r2SCAN+rVV10 gives BrCl₂La₂ [C2/m] a ΔEf of -2.12 eV per atom.
r2SCAN+D3 predicts that CaH₂O₂ [Pna2₁] has a magnetic moment of 0.00 μB per atom.
r2SCAN predicts that AlInTe₃ [Cm] has an average volume per atom of 39.7 A^3/atom.
r2SCAN predicts that CaFeNO [C2] has a largest local moment of 3.35 μ_B, a saturation magnetisation μ_0M_s of 0.00 T and an E(lowest non-FM order) − E(FM) of -430.8 meV per magnetic atom.